1L-WS₂ on a RuO₂(110) electrode was studied in r2SCAN+rVV10 with HSE06 band edges (remark: this method failed a lab check: a barrier's change between two contacts, against spectra), where its electron barrier equals 1.494 eV and its hole barrier equals 0.572 eV.
Within DFT (r2SCAN), VWCr₂ (space group #216) is found to have a net moment of 0.00 μB/atom.
Within r2SCAN+rVV10, CsLa₂AgS₄ (space group #63) is found to have a hole mass (along a) of 1.0 m_e, a hole mass (along c) of 3.1 m_e and a hole mass (along b) of 5.4 m_e.
Within DFT (r2SCAN), EuCoOS (space group #186) is found to have a mean phonon frequency of 229 cm-1, a Debye temperature of the mean phonon frequency of 440 K, a widest phonon gap of 123 cm-1, a zero point energy of 42.6 meV/atom and an isochoric specific heat at 298 K of 0.340 J/(g K).
Within DFT (r2SCAN), KBCF₆ (space group #14) is found to have an energy above hull of 219 meV/atom, a cohesive energy of 4.72 eV/atom and a density of 2.45 g/cm³.
A neutral vacancy on the Al sublattice (V(Al)) (site 5 of 9) in Pt₄NiCuAl₉ (space group #1) (45-atom cell, μi = μi(pure element)) was studied in PET-OMat-S (machine-learned potential), where its defect formation energy equals 2.29 eV.
Co₃PdAl₄ (space group #123) was studied in DFT (r2SCAN), where its resistivity times mean free path along worst axis equals 20.1 ×10⁻¹⁶ Ω m².
RbCaCrCl6 (space group P-31c) was studied in r2SCAN+U+rVV10, where its electron mass (in the ab plane) equals 23 m_e and its electron mass (along c) equals 44 m_e.
AgAl₃As₂Se₂ (space group #115) was studied in GW (G₀W₀@r2SCAN), where its calculated least direct gap equals 2.42 eV, its quasiparticle weight at valence top equals 0.78, its quasiparticle weight at conduction bottom equals 0.80, its calculated band gap with spin-orbit coupling equals 2.37 eV and its calculated least direct gap with spin-orbit coupling equals 2.37 eV.
Cd₃CoFeCr₇S₁₆ (space group #186) was studied in DFT (r2SCAN), where its net moment equals 0.00 μB/atom.
Ta₆MnAl₆ (space group #166) was studied in DFT (r2SCAN), where its bulk modulus equals 173 GPa.
Within r2SCAN+rVV10, C₂₀H₂₄CuN₁₈O₈ (space group #2) is found to have a shear modulus of 6.7 GPa, a Young's modulus of 18.1 GPa, a Poisson ratio of 0.34, a density of 1.73 g/cm³, a hydrostatic bulk modulus of 18.5 GPa and a universal anisotropy index of 1.0.
Within r2SCAN+rVV10 shifted to the HSE06 gap, Ga(HF₂)F₂ (space group #15) is found to have a refractive index at long wavelengths of 1.44, an electronic permittivity of 2.07, a refractive index at 589 nm of 1.44, a birefringence at long wavelengths of 0.053, a birefringence at 589 nm of 0.054 and a Abbe number of 110.
IrAg (space group P4/nmm) was studied in DFT (r2SCAN), where its energy of formation equals 0.03 eV/atom.
N3Cl (space group Cmc21) (at 2 GPa) was studied in HISS, where its calculated smallest direct gap equals 4.387 eV.
ScSb₂Se₂S₂Br (space group #12) (uniaxial strain ∥ [010]: -2%) was studied in HSE06+D3(BJ), where its lowest optical phonon at the zone centre (negative if imaginary) equals 54.61 cm⁻¹.
Within DFT (r2SCAN), Ti2AgHg (space group P4/nmm) is found to have a largest atomic moment of 1.06 μB, a magnetisation of 0.00 T, a size of the spin polarisation at Fermi level of 0.00 % and a lead of parallel spins over the best other order of -12.6 meV per magnetic atom.
Within hybrid DFT (HSE06), a (10-10) film of Ag2CrO2 (about 10 Å thick, with Na for the outermost Ag) is found to have a work function of 3.21 eV.
ScMg₂Ag (space group #139) was studied in DFT (r2SCAN), where its elastic constant (C11) equals 124 GPa, its elastic constant (C12) equals 15.8 GPa, its elastic constant (C13) equals 46.7 GPa, its elastic constant (C33) equals 71.0 GPa, its elastic constant (C44) equals 42.1 GPa and its elastic constant (C66) equals 14.6 GPa.
Within r2SCAN+U, MgMn2V4O12 (space group C2) is found to have a Neel temperature of 56 K, a mean field temperature of 106 K, a Curie Weiss temperature of 20 K, a magnon bandwidth of 61 meV, a fastest magnon speed of 2.5 km/s and a slowest magnon speed of 1.8 km/s.
Conduction-band electrons in BaMg₂O₃ (space group #71) was studied in r2SCAN with spin–orbit coupling, where its Seebeck coefficient at 600 K (doping 1e+18 per cm³) equals -522 μV/K, its Seebeck coefficient at 600 K (doping 1e+19 per cm³) equals -326 μV/K, its Seebeck coefficient at 600 K (doping 1e+20 per cm³) equals -150 μV/K and its Seebeck coefficient at 600 K (doping 1e+21 per cm³) equals -54 μV/K.
Within DFT (r2SCAN), cubic perovskite lead zirconium oxide is found to have an energy of formation of -2.71 eV/atom.
Electrons in In4S3 (space group Pnnm) was studied in r2SCAN with spin–orbit coupling (remark: The undoped crystal's own electrons and holes change the coefficient by 10 μV/K or more up to 10¹⁸ per cm³ at 900 K, and the second set's often at heavier doping and lower temperature too. Those values hang on the gap, and on giving electrons and holes the same relaxation time. r2SCAN usually makes a gap too narrow. HSE06 gives these bands a gap of 1.03 eV), where its Seebeck coefficient at 600 K (doping 1e+18 per cm³) equals -424 μV/K, its Seebeck coefficient at 600 K (doping 1e+19 per cm³) equals -235 μV/K and its Seebeck coefficient at 600 K (doping 1e+20 per cm³) equals -115 μV/K.
Interstitial Se in AgCu2TaSe4 (space group P-42m) was studied in r2SCAN+rVV10 with HSE06 band edges, where its zero phonon line (electron capture at charge +1) equals 1.96 eV, its relaxation energy (electron capture at charge +1) equals 0.08 eV, its emission peak if radiative (electron capture at charge +1) equals 1.88 eV and its emission width at 300 K (electron capture at charge +1) equals 0.15 eV.
Within r2SCAN+rVV10, a film of delafossite PtCoO₂(011̄2) on cubic BN(110) is found to have a shortest distance across of 1.44 Å and an interface dipole of -0.63 eV.
PdPtSi₂ (space group #11) was studied in DFT (r2SCAN), where its interband ε2 (3 eV) equals 15 and its interband ε2 (5 eV) equals 10.
Zr₂N₂Se (space group #194) (pressure: 8 GPa) was studied in SevenNet-0 (machine-learned potential), where its lowest optical phonon at the zone centre (negative if imaginary) equals 60.56 cm⁻¹.
Pb₅Sn₂Se₇ (space group #71) was studied in PET-MAD-S 1.6 (machine-learned potential), where its volume equals 29.0 Å³/atom.
Within r2SCAN+U, TaVO4 (space group P21/c) is found to have a gap slope with pressure of -8.0 meV/GPa, a calculated gap slope with log volume of 1.81 eV, a calculated least direct gap slope with log volume of 0.53 eV, a log moment slope with log volume of 0.27 and a hydrostatic bulk modulus of 227 GPa.
Cd₃Hg₂ZnTe₆ (space group #156) was studied in MACE-MPA-0 (machine-learned potential) (remark: without LO-TO splitting), where its top optical phonon equals 159 cm-1.
CH₃Cl₃Te (space group #14) was studied in r2SCAN+rVV10, where its field gradient Vzz (C) equals 3.03 ×10²¹ V/m², its field gradient's asymmetry (C) equals 0.04, its field gradient Vzz (Te) equals -72.3 ×10²¹ V/m² and its field gradient's asymmetry (Te) equals 0.13.
Within DFT (r2SCAN), Sr₂PtGe₃ (space group #25) is found to have a nearest neighbours (Pt–Ge) of 2.42 Å, a nearest neighbours (Ge–Ge) of 2.50 Å, a nearest neighbours (Sr–Ge) of 3.34 Å and a nearest neighbours (Sr–Pt) of 3.36 Å.